DFT results

formula; symmetry; system; theory; phonon frequency below which 50% of the heat is carried for a grain size of 100 nm [cm-1]; phonon frequency below which 90% of the heat is carried for a grain size of 100 nm [cm-1]
O1-nickel dioxide; P-3m1, #164; at 600 K; r2SCAN+U+rVV10; 203; 383
tetragonal Mg4MnTe4Se; I-4, #82; at 300 K; r2SCAN+rVV10; 41; 86
Zn(AsF6)2; P-1; at 300 K; r2SCAN+rVV10; 51; 205
trigonal GaGeAsSe; P3m1, #156; at 600 K; r2SCAN+rVV10; 65; 116
cubic Ho3Au3Sb4; I-43d, #220; at 600 K; r²SCAN; 28; 76
orthorhombic Cs2AgNbS4; Fddd, #70; at 300 K; r2SCAN+rVV10; 30; 111
r-boron monosulfide; R-3m, #166; at 600 K; r2SCAN+rVV10; 190; 327
rhombohedral Ge2TeSe; R3m, #160; at 300 K; r2SCAN+rVV10; 58; 89
hexagonal Zn2Cr3O8; P63mc, #186; at 600 K; r2SCAN+U; 82; 261
orthorhombic YWN3; Ama2, #40; at 300 K; r²SCAN; 86; 279
β-tellurium monoiodide; C2/m, #12; at 300 K; r2SCAN+rVV10; 37; 128
triclinic Sn5O2(PO4)2; P-1, #2; at 300 K; r²SCAN; 29; 190
alpha-hafnium oxide phosphate; C2/m, #12; at 600 K; r²SCAN; 68; 227
orthorhombic K2CuNbSe4; Fddd, #70; at 300 K; r2SCAN+rVV10; 39; 119
triclinic AgPdO(PO4); P-1, #2; at 300 K; r²SCAN; 78; 380
monoclinic dibarium trisilicate; P21, #4; at 300 K; r²SCAN; 54; 510